First-principles data

Task: estimate the r2SCAN+rVV10 result for chalcopyrite GaInSb$_{2}$(110).
Answer: surface ionization potential (IP) 4.7 eV

Q: What does r2SCAN+rVV10 give for Hf3TiSe5Te3 (P3m1) (at 4 GPa)?
A: The a is 3.697 angstrom, the c is 24.36 angstrom, the crystallographic density D$_{x}$ is 7.839 g/cm3, the mean distance to the closest neighbouring atom is 2.681 angstrom, the shortest Hf–neighbor distance in the first coordination shell is 2.643 angstrom and the maximum distance from Hf to its first-shell neighbors is 2.821 angstrom.

Q: What does r2SCAN with HSE06 band edges give for substitutional Al on the Mg site (Al$_{Mg}$) in MgCu$_{2}$SiSeS$_{3}$ (Cm, #8)?
A: The transition level ε(+/0) measured from the VBM is 2.22 eV, the transition level ε(+/0) measured down from the CBM is 0.47 eV, the transition level ε(0/−) measured from the VBM is 2.44 eV and the transition level ε(0/−) measured down from the CBM is 0.24 eV.

Q: What does PET-OMat-S (machine-learned potential) give for ZnIr$_{3}$ (I4/mmm, #139)?
A: The softest optical mode frequency at q = 0 (negative if unstable) is 130.1 cm-1.

Q: What does r2SCAN+rVV10 give for CeTe$_{2}$I$_{2}$ (C2/m, #12)?
A: The sliding barrier ΔE$_{slide}$ is 2.31 meV Å⁻² and the energy barrier for interlayer sliding at the more resistant gap if two exist is 2.31 meV Å⁻².

Task: estimate the r²SCAN result for CoMo$_{2}$B$_{2}$ (Immm, #71).
Answer: EFG tensor eigenvalue V$_{zz}$ for Mo 0.31 ×10²¹ V/m², EFG asymmetry parameter η at the Mo site 0.13, modulus of the molybdenum nuclear quadrupole coupling e²Qq/h 0.163 MHz, highest NQR transition frequency for Mo 0.049 MHz, EFG tensor eigenvalue V$_{zz}$ for Co 3.46 ×10²¹ V/m² and EFG asymmetry parameter η at the Co site 0.85

Task: estimate the r²SCAN result for Cu$_{4}$Pd$_{4}$Mn (I4/mmm, #139).
Answer: Mn atomic magnetic moment μ(Mn) 3.97 μ_B, Pd atomic magnetic moment μ(Pd) 0.10 μ_B and Cu atomic magnetic moment μ(Cu) 0.04 μ_B

Task: estimate the r2SCAN+U result for Mo$_{2}$O$_{3}$ (R$\bar{3}$c, #167).
Answer: dω/dP of the highest-frequency phonon 5.7 cm-1/GPa, −d ln ω$_{max}$/d ln V 1.70, lowest Grüneisen parameter among modes from 50 cm-1 upward -1.15 and K 195 GPa

Task: estimate the HSE06 + spin-orbit coupling result for free carriers (electrons) in GaLiSi (F$\bar{4}$3m, #216).
Answer: thermoelectric power (TEP) at 600 K with doping of 1e+18 per cubic centimetre -435 μV K⁻¹, thermoelectric power (TEP) at 600 K with doping of 1e+19 per cubic centimetre -374 μV K⁻¹, thermoelectric power (TEP) at 600 K with doping of 1e+20 per cubic centimetre -189 μV K⁻¹ and thermoelectric power (TEP) at 600 K with doping of 1e+21 per cubic centimetre -80 μV K⁻¹

Q: What does r²SCAN give for Dy2W3O12 (C2/c) (at 300 K)?
A: The lattice thermal conductivity along the a axis within a single 100 nm grain is 1.7 W/(m·K), the κ$_{L}$ ∥ b (within one 100 nm grain) is 1.6 W/(m·K) and the single-grain lattice thermal conductivity κ$_{l}$ (c axis, 100 nm grain) is 1.6 W/(m·K).

Task: estimate the r²SCAN result for Sc3Co2Ga9 (Immm).
Answer: B$_{0}$ 105 GPa

Task: estimate the r2SCAN+rVV10 result for TlPbO2Br (P21/m).
Answer: per-atom electron population of the occupied Tl(6s) states 0.9, mean energy of the filled thallium 6s states measured from the valence band edge -5.76 eV, per-atom electron population of the occupied Tl(6p) states 0.8, mean energy of the filled thallium 6p states measured from the valence band edge -3.21 eV, per-atom electron population of the occupied Pb(6s) states 1.8 and mean energy of the filled lead 6s states measured from the valence band edge -5.61 eV

Q: What does r2SCAN + spin-orbit coupling give for electrons in ZrTi2Ni9 (R-3m) (remark: The undoped crystal's own electrons and holes change the coefficient by 10 μV/K or more up to 10²¹ per cm³ at 300 K, up to 10²¹ at 600 K and up to 10²¹ at 900 K, and the second set's often at heavier doping and lower temperature too. Those values, of which some even have their sign reversed, hang on the overlap, and on giving electrons and holes the same relaxation time. HSE06 gives these bands no gap)?
A: The maximum S²σ/τ at room temperature is 1.9 ×10¹⁰ W/(m K² s), the maximum S²σ/τ at 600 K is 1.3 ×10¹⁰ W/(m K² s) and the maximum S²σ/τ at 900 K is 0.00041 ×10¹⁰ W/(m K² s).

Task: estimate the r2SCAN and r2SCAN+rVV10 result for Ag2BaP2Sr (#164).
Answer: highest LO frequency of the IR-active modes 271 cm-1

Q: What does r²SCAN give for IrSc$_{2}$O$_{6}$ (P4$_{2}$/mnm, #136)?
A: The heat of formation is -2.4 eV atom⁻¹.

Q: What does r2SCAN+rVV10 give for TaAg$_{3}$Te$_{4}$(110) (P$\bar{4}$3m, #215) (outermost layer a half-occupied layer of Ag$_{2}$Te$_{2}$, subsurface AgTaTe$_{2}$)?
A: The surface energy γ is 0.5 J m⁻².

Q: What does r²SCAN give for LaCu2Si (P63/mmc)?
A: The magnetization is 0.087 T and the spin polarization at E$_{F}$ is -31 %.

Task: estimate the r²SCAN result for Ag$_{4}$MgLa$_{3}$ (P4/mmm, #123).
Answer: heat of formation -0.2 eV atom⁻¹

Task: estimate the r²SCAN result for Zn$_{4}$ZrHf (F$\bar{4}$3m, #216).
Answer: magnetization 0.26 T and spin polarization at E$_{F}$ 6 %

Task: estimate the r²SCAN result for ThNaKF$_{6}$ (P$\bar{3}$, #147) (absolute temperature 300 K).
Answer: frequency below which phonons contribute 50% of κ$_{L}$ 38 cm-1 and frequency below which phonons contribute 90% of κ$_{L}$ 216 cm-1

Q: What does r²SCAN give for GaInPd$_{2}$Mg$_{4}$ (P$\bar{6}$m2, #187)?
A: The ε$_{2}$ at 0.5 eV excluding the intraband (Drude) term is 42, the ε$_{2}$ at 0.75 eV excluding the intraband (Drude) term is 20, the ε$_{2}$ at 1 eV excluding the intraband (Drude) term is 11, the ε$_{2}$ at 1.25 eV excluding the intraband (Drude) term is 9.9, the ε$_{2}$ at 1.5 eV excluding the intraband (Drude) term is 14 and the ε$_{2}$ at 2 eV excluding the intraband (Drude) term is 19.

Q: What does r²SCAN give for Sr2Pt2In3Sn (Cm)?
A: The ⟨V$_{Bader}$⟩(Sr) is 19.5 Å^3, the ⟨V$_{Bader}$⟩(Pt) is 27.8 Å^3, the ⟨V$_{Bader}$⟩(In) is 25.2 Å^3 and the ⟨V$_{Bader}$⟩(Sn) is 26.9 Å^3.

Q: What does r2SCAN+rVV10 give for GaInZnBr$_{4}$ (P2$_{1}$/m, #11)?
A: The closest Zn–Br contact distance is 2.40 angstrom, the closest Ga–Br contact distance is 3.02 angstrom and the closest In–Br contact distance is 3.27 angstrom.

Task: estimate the r2SCAN+rVV10 result for C$_{2}$H$_{6}$P$_{2}$S$_{6}$ (P2$_{1}$/c, #14).
Answer: cell volume per atom 16 Å^3/atom